DFT results

Calculations on Cs2PdBr2F2 (#25) with r2SCAN+rVV10 yield an energy of formation of -1.88 eV per atom.
With r2SCAN+rVV10, we obtain for Li4SmY3Te8 (#166) (remark: 4f levels left out) a theoretical band gap of 1.20 eV.
Calculations on La3SeS3 (#148) with r2SCAN+rVV10 yield a mean Bader charge (La) of 1.79 e, a mean Bader charge (Se) of -1.27 e and a mean Bader charge (S) of -1.36 e.
With r2SCAN+rVV10, we obtain for Ta2N(0001) (P-31m) grown on PrMg2(111) (Fd-3m) a work of separation of 2.80 J/m², a shortest distance across of 2.12 Å and a contact potential of 0.96 eV.
Calculations on an a-Lu0.9Zr0.1O1.55/GaN gate stack with r2SCAN with hybrid band edges (remark: a learned potential made the glass; this method failed a lab check: barrier for electrons) yield an electron barrier of 1.423 eV.
With r2SCAN+rVV10, we obtain for Li2BaSiSe4 (I-42m) (at 600 K) a lattice thermal conductivity of 1.4 W/(m K), an isotopically pure lattice thermal conductivity of 1.5 W/(m K), a lattice thermal conductivity in 100 nm grains of 1.2 W/(m K), a lattice thermal diffusivity of 0.89 mm²/s, an isochoric heat capacity of 1.63 MJ/(m³ K) and a heat capacity weighted anharmonic linewidth percent of frequency of 7.1.
With r2SCAN+rVV10, we obtain for USbTe (#129) a plasma frequency of 3.68 eV, a rms Fermi velocity of 4.93 ×10⁵ m/s, a resistivity times mean free path of 30.1 ×10⁻¹⁶ Ω m², a lowest plasma frequency of 0.55 eV, a highest plasma frequency of 4.49 eV and a resistivity times mean free path along best axis of 20.9 ×10⁻¹⁶ Ω m².
Calculations on ThNi2Al3 (P6/mmm) with r2SCAN yield an elastic constant (C11) of 228 GPa, an elastic constant (C12) of 79.4 GPa, an elastic constant (C13) of 81.1 GPa, an elastic constant (C33) of 250 GPa and an elastic constant (C44) of 96.7 GPa.
Calculations on B2PN (#38) with r2SCAN+rVV10 yield a hole mass (harmonic mean over directions) of 0.598 m_e and a median energy of the optical transitions of 3.935 eV.
With r2SCAN+SOC, we obtain for holes in K4ZnAs2 (#166) (remark: The undoped crystal's own electrons and holes change the coefficient by 10 μV/K or more up to 10¹⁸ per cm³ at 900 K, and the second set's often at heavier doping and lower temperature too. Those values hang on the gap, and on giving electrons and holes the same relaxation time. r2SCAN usually makes a gap too narrow. HSE06 gives these bands a gap of 1.41 eV) a highest power factor over relaxation time (300 K) of 16 ×10¹⁰ W/(m K² s), a highest power factor over relaxation time (600 K) of 16 ×10¹⁰ W/(m K² s) and a highest power factor over relaxation time (900 K) of 16 ×10¹⁰ W/(m K² s).
Calculations on ScMgAgSn (#47) with r2SCAN yield an absorption of a small sphere in water (400 to 700 nm) of 17 μm²/μm³ and an absorption of a small sphere in water (700 to 1350 nm) of 7.2 μm²/μm³.
Calculations on SrGa2P2 (#166) (at 600 K) with r2SCAN yield a lattice thermal conductivity within one 100 nm grain (a) of 4.1 W/(m K), a lattice thermal conductivity within one 100 nm grain (b) of 4.1 W/(m K) and a lattice thermal conductivity within one 100 nm grain (c) of 3.2 W/(m K).
Calculations on Au2Ag2Ga (#127) (-1% uniaxial strain along [110]) with r2SCAN yield a density of states within about 0.2 eV of the Fermi level of 0.299 states/eV per atom and a uniaxial stress, positive in tension of -0.561 GPa.
Calculations on SrCd2Bi2 (#12) (on the lattice of SrZn2Bi2) with PBEsol yield a lowest optical phonon at the zone centre (negative if imaginary) of 40.09 cm⁻¹.
With r2SCAN, we obtain for NiGaGe (#166) a states at the Fermi level per eV per atom of its element (Ni 3d) of 0.26, a states at the Fermi level per eV per atom of its element (Ga 4s) of 0.058, a states at the Fermi level per eV per atom of its element (Ga 4p) of 0.23, a states at the Fermi level per eV per atom of its element (Ge 4s) of 0.054 and a states at the Fermi level per eV per atom of its element (Ge 4p) of 0.29.
With r2SCAN, we obtain for Au8In2Sn (#71) a mean Bader basin volume (Au) of 20.3 Å³, a mean Bader basin volume (In) of 17.6 Å³ and a mean Bader basin volume (Sn) of 17.3 Å³.
Calculations on MnAlGe (Cm) with r2SCAN yield a field gradient Vzz (Mn) of 2.39 ×10²¹ V/m², a field gradient's asymmetry (Mn) of 0.39, a quadrupole coupling size (Mn) of 19.0 MHz, a highest NQR line (Mn) of 5.56 MHz, a field gradient Vzz (Al) of 0.80 ×10²¹ V/m² and a field gradient's asymmetry (Al) of 0.97.
With r2SCAN, we obtain for K3Bi3TeS2Se3 (#8) a volume of 30.5 Å³ per atom.
With r2SCAN+U, we obtain for Ac4Ni3FeO12 (#2) a states at the Fermi level of 0.12 per eV per atom.
With HSE06, we obtain for CaCu4As2 (#166) (+2.25% shear strain between [0001] and [1-100]) a theoretical band gap of 0.00 eV.
Calculations on electrons in brannerite-type ZnV2O6 (C2/m) with HSE06+SOC yield a Seebeck coefficient at 600 K (doping 1e+18 per cm³) of -845 μV/K, a Seebeck coefficient at 600 K (doping 1e+19 per cm³) of -647 μV/K, a Seebeck coefficient at 600 K (doping 1e+20 per cm³) of -449 μV/K and a Seebeck coefficient at 600 K (doping 1e+21 per cm³) of -254 μV/K.
With r2SCAN, we obtain for AgTiF6 (#2) a mean electron mass of 18.00 electron masses.
Calculations on amorphous SiO2/largely crystalline HfO2 with an oxide layer of 75% Pr and 25% Gd with r2SCAN (remark: a learned potential made the glass) yield a threshold shift of -0.551 V, an added thickness of 2.752 Å and an energy per cation from its crystalline oxide of -0.418 eV.
Calculations on KLu(SO4)2 (R-3) with r2SCAN yield a mean electron mass of 0.51 electron masses.
Measurements on InSb (F-43m) find a formation enthalpy of -31.13 kJ/mol (298 K). Calculations on InSb (#166) with r2SCAN+rVV10 yield an energy of formation of -0.15 eV per atom.
Calculations on C23H15NO (P-1) with r2SCAN+rVV10 shifted to the HSE06 gap yield a refractive index at long wavelengths of 2.09, an electronic permittivity of 4.37, a birefringence at long wavelengths of 0.887, a birefringence at 589 nm of 3.074 and an onset of direct absorption at 1 per μm of 2.04 eV.
With r2SCAN+DMFT at 600 K with a fixed double counting, paramagnetic, we obtain for TaCo2Zn (Fm-3m) (double counting: fixed, bands: r2scan, kelvin: 600) a paramagnet's gap by DMFT of 0.0 eV, a paramagnet's largest lasting local moment along one axis by DMFT of 0.30 μB and a largest instantaneous local moment along one axis by DMFT of 1.39 μB.
With r2SCAN+rVV10, we obtain for Ba5P5I3 (#12) a mean phonon frequency (Ba) of 82 cm-1, a mean phonon frequency (P) of 231 cm-1 and a mean phonon frequency (I) of 64 cm-1.
With r2SCAN shifted to the HSE06 gap, we obtain for α-PbBiVO5 a refractive index at 589 nm (at 29° from c) of 2.23, a refractive index at 589 nm (at 46° from b) of 2.27 and a refractive index at 589 nm (at 47° from b) of 2.31.
With r2SCAN+U shifted to the HSE06 gap, we obtain for SrCeScO4 (Cmc21) an onset of direct absorption at 1 per μm of 3.99 eV, a theoretical onset above band gap of 0.06 eV, an onset of direct absorption at 10 per μm of 6.38 eV, a direct absorption at 589 nm of 0.00 per μm and an efficiency of an ideal solar cell 0.5 μm thick by direct absorption of 0.0 %.
Calculations on LaV(PO4)2 (100) (#5) (O termination above O, from the bulk band edges) with r2SCAN+U yield a surface ionization energy of 7.41 eV.
Calculations on BaRuF6 (#166) with r2SCAN (remark: has imaginary modes; without LO-TO splitting) yield a top optical phonon of 612 cm⁻¹.